[r2SCAN meta-GGA] Fe2Al3Si3(001) surface [P2_1/c], 2 Al termination above Fe2Si: work function = 4.3 eV
[HSE06 hybrid DFT] InP [F-43m], migration of the Ga interstitial, zinc-blende, q = +1: 3D migration barrier = 1.12 eV
[r2SCAN+rVV10] ZrAg5As2 [P2_1/m], no spin: calculated energy band gap = 0.0 eV
[r2SCAN meta-GGA] CuTa2O6 [Imm2] (remark: has imaginary modes): maximum imaginary frequency in the phonon spectrum (given as negative) = -22 cm⁻¹, frequency of the highest phonon mode = 942 cm⁻¹
[r2SCAN+rVV10] Hf(CO3)2 [P2_1/c]: volume = 12 A^3/atom
[HISS] Sc2TiN3 [P-3m1]: density of states N(E) averaged over approximately EF ± 0.2 eV = 0.168 states/eV per atom
[r2SCAN+SOC] C6HOF5 [P2_1/c]: hole-band spin splitting = 0.00 meV, k-linear spin-splitting coefficient of the valence band = 0.00 eV Å, CB spin splitting = 0.00 meV, CB spin-splitting coefficient α = 0.00 eV Å
[r2SCAN+rVV10] tetragonal BiOCl [P4/nmm]: ΔHf = -1.5 eV/atom [measured: formation enthalpy -369 kJ/mol, or -1.27 eV/atom (tetragonal)]